DFT results

monoclinic MgTe3Zn2 (No. 9) by vdW-DF3-opt2 → volume of the unit cell 728.2 Å³, number of atoms in the cell 24
cubic BiCY3 (No. 221) by r²SCAN+rVV10 → volume of the conventional unit cell 117.6 Å³, number of formula units Z 1, volume per atom 23.51 Å³
hexagonal SrGa12O19 (strontium hexagallate) (No. 186) by r2SCAN → cell volume 664.3 Å³, number of formula units Z 2
CaRh4In6 (I-42m) by r2SCAN → volume of the conventional unit cell 472.8 Å³, number of atoms in the cell 22
monoclinic BiIn4Sb3Sn4 (No. 8) by r2SCAN → cell volume 715.2 Å³, number of formula units Z 2
Magnéli phase O9V5 (No. 2) by revPBE+D3 → unit cell volume 278.3 Å³, number of formula units Z 2, volume per atom 9.940 Å³
trigonal C6Si3Ta2Ti (No. 156) by HSE06 → unit cell volume (12 atoms) 143.9 Å³
monoclinic CrS6Ta2 (No. 12) by r²SCAN+rVV10 → cell volume V 357.3 Å³, number of atoms in the cell 18
InAl3O6 (Cm) by SevenNet-0 (machine-learned potential) → volume of the conventional unit cell 217.5 Å³, number of formula units Z 2
tetragonal BiCuMo2O8 (No. 82) by r2SCAN → unit cell volume 300.7 Å³, number of formula units Z 2, volume per atom 12.53 Å³
tetragonal AlCuLi2P2 (No. 115) by HSE06 → unit cell volume 89.64 Å³, number of formula units Z 1, volume per atom 14.94 Å³
cubic Be3Pt (No. 223) by PBE → unit cell volume (8 atoms) 81.44 Å³
cubic AgBiSr2 (No. 225) by MACE-MPA-0 (machine-learned potential) → unit cell volume (16 atoms) 532.3 Å³
orthorhombic CoMnNbPt (No. 47) by LDA → cell volume V 51.28 Å³, number of atoms in the cell 4
stannite Cu2GeHgTe4 (No. 121) by MN15 → volume of the conventional unit cell 455.7 Å³, number of atoms in the cell 16, volume per atom 28.48 Å³
KBaSnNbO6 (F-43m) by PBEsol → unit cell volume (40 atoms) 534.5 Å³, volume per atom 13.36 Å³
orthorhombic PdZn4 (No. 65) by r2SCAN → unit cell volume (10 atoms) 142.3 Å³, volume per atom 14.23 Å³
Pd3IrGe4 (C2/m) by HSE06 → unit cell volume (Z = 2) 261.0 Å³
monoclinic Al2SSeTe (No. 9) by r2SCAN → conventional cell volume (20 atoms) 574.9 Å³
orthorhombic Ni2O3Sr (No. 65) by BEEF-vdW → conventional cell volume (Z = 2) 162.5 Å³
monoclinic AlGa2InO6 (No. 15) by r²SCANh → unit-cell volume 436.8 Å³, number of formula units Z 4
orthorhombic As4Rb7V (No. 31) by PBE → unit-cell volume 894.2 Å³, number of formula units Z 2
monoclinic Mg2Mn2S3Se (No. 8) by PBEsol → volume of the conventional unit cell 352.9 Å³, number of formula units Z 2
orthorhombic BeCo2O3 (No. 44) by PBE → volume of the unit cell 116.5 Å³, number of atoms in the cell 12
PaN2 (P-3m1) by PBEsol → unit cell volume 79.56 Å³, number of formula units Z 2
cubic Ag3Pt (No. 221) by r2SCAN → cell volume (4 atoms) 66.52 Å³
SrCaSi4 (I-4m2) by PET-OMat-S (machine-learned potential) → unit cell volume 264.0 Å³, number of formula units Z 2, volume per atom 22.00 Å³
CuAgCl2 (P-4m2) by PBE+D4 → unit cell volume (Z = 1) 89.15 Å³
monoclinic S4Se2TaW2 (No. 8) by r²SCAN+D3(BJ) → unit-cell volume (Z = 2) 346.1 Å³
In2N (R-3m) by vdW-DF-cx → unit cell volume (hexagonal axes) 317.7 Å³, number of atoms in the cell 18, volume per atom 17.65 Å³
Mn(NH3)2I2 (C2/m) by r²SCAN+U+rVV10 → volume of the unit cell 332.2 Å³, number of formula units Z 2
BaCu4Al4 (I4/mmm) by r2SCAN → volume of the unit cell 310.0 Å³, number of formula units Z 2